| Crystal | Symmetry | System | Method | Result |
|---|---|---|---|---|
| La₂InBi | Cmcm | - | r2SCAN+rVV10 | energy above the hull (EAH) 43 meV/atom; crystal binding energy relative to isolated atoms 4.35 eV per atom; electronic DOS g(E_F) 0.42 per eV per atom; unrenormalised electronic heat capacity coefficient 3.92 mJ/(mol K²); ρ_calc 7.14 g cm⁻³; formation energy with SOC -0.940 eV per atom |
| VMnIrRh | Pmmm | biaxially strained by +1.5% in the (001) plane | PBEsol+DMFT | Sommerfeld constant 34.508 mJ/(mol K²) |
| Ni5IrTe12 | C2/m | - | r2SCAN+rVV10 | energy above the hull (EAH) 11 meV/atom; crystal binding energy relative to isolated atoms 3.70 eV per atom; electronic DOS g(E_F) 0.46 per eV per atom; unrenormalised electronic heat capacity coefficient 19.8 mJ/(mol K²); ρ_calc 7.81 g cm⁻³; formation energy with SOC -0.249 eV per atom |
| PtGaGe | F4̄3m | - | DFT (r2SCAN) | lowest optical phonon frequency at Γ (imaginary shown as negative) 157.5 1/cm; average linear thermal expansion coefficient at 300 K 10.54 ppm/K; Grüneisen parameter at 300 K 1.847; C_p at 300 K 73.83 J/(mol K); entropy at 298.15 K 114.96 J/(mol K) |
| Hf₃Zr₃FeSn₂ | P6̄2m | - | DFT (r2SCAN) | energy above the hull (EAH) 92 meV/atom; crystal binding energy relative to isolated atoms 5.58 eV per atom; electronic DOS g(E_F) 0.82 per eV per atom; unrenormalised electronic heat capacity coefficient 17.37 mJ/(mol K²); ρ_calc 9.64 g cm⁻³; formation energy with SOC -0.317 eV per atom |
| CoPd₄Al₅(101) slab | P4/mmm | d_slab = 8.7 Å | PBEsol+DMFT | Sommerfeld constant 14.27 mJ/(mol K²) |
| Cs₃KAu₃ | C2/m | - | DFT (r2SCAN) | energy above the hull (EAH) 46 meV/atom; crystal binding energy relative to isolated atoms 2.16 eV per atom; electronic DOS g(E_F) 0.28 per eV per atom; unrenormalised electronic heat capacity coefficient 4.62 mJ/(mol K²); ρ_calc 5.25 g cm⁻³; formation energy with SOC -0.237 eV per atom |
| Co₂PuI₈ | P1̄ | - | r2SCAN+U+rVV10 | energy above the hull (EAH) 72 meV/atom; electronic DOS g(E_F) 0.57 per eV per atom; unrenormalised electronic heat capacity coefficient 14.7 mJ/(mol K²); ρ_calc 5.32 g cm⁻³; formation energy with SOC -0.588 eV per atom |